Calculated properties

- hexagonal GaN, Ga_i–In_Ga complex: HSE06 (remark: the host may rearrange around In_Ga–Ga_i(-1)) association energy for n-type limit, E_F = E_c (positive if bound) 0.20 eV
- α-quartz SiO2 in P3221, B on Si's site next to C on Si's site: HSE06 (remark: the host may rearrange around B_Si–C_Si(+1)) association energy for B_Si⁰ + C_Si⁺¹ → (B_Si-C_Si)⁺¹ (positive if bound) 0.93 eV
- wurtzite AlN in No. 186, C_N–C_N complex: r²SCAN (remark: C_N–C_N(+4) may not be converged) association energy for C_N⁺¹ + C_N⁺³ → (C_N-C_N)⁺⁴ (positive if bound) 3.52 eV
- β-Si3N4, O_N–C_N complex: r²SCAN association energy for C_N⁺¹ + O_N⁺¹ → (C_N-O_N)⁺² (positive if bound) -0.52 eV, association energy for C_N⁰ + O_N⁺¹ → (C_N-O_N)⁺¹ (positive if bound) -0.03 eV, association energy for C_N⁻¹ + O_N⁺¹ → (C_N-O_N)⁰ (positive if bound) 0.80 eV
- c-In2O3, V_In–Ti_In complex: HSE06 (remark: the host may rearrange around Ti_In–v_In(+2); v_In(+2) can rearrange into a lower defect; the host may rearrange around v_In(+2)) association energy for Fermi level at the host's own trapped hole's level (positive if bound) -0.17 eV
- β-Ga2O3 in C2/m, C on O's site next to Zr on Ga's site: HSE06 association energy for C_O⁰ + Zr_Ga⁺¹ → (C_O-Zr_Ga)⁺¹ (positive if bound) -0.44 eV, association energy for C_O⁻² + Zr_Ga⁺¹ → (C_O-Zr_Ga)⁻¹ (positive if bound) 0.71 eV
- InGaZnO4 in No. 10, V_Ga–Si_Ga complex, alloy with ordered site occupancy: r²SCAN (remark: Si_Ga–v_Ga can rearrange into a lower defect; v_Ga can rearrange into a lower defect) association energy for Si_Ga⁺¹ + V_Ga⁻³ → (Si_Ga-V_Ga)⁻² (positive if bound) 1.42 eV
- sinoite (Si2N2O), P_Si–B_Si complex: HSE06 (remark: some electrons of B_Si–P_Si(-4) may be the host's own; B_Si–P_Si(-4) may not be converged; the host may rearrange around B_Si–P_Si(-4); some electrons of P_Si(-3) may be the host's own) association energy for B_Si⁻¹ + P_Si⁻³ → (B_Si-P_Si)⁻⁴ (positive if bound) -1.16 eV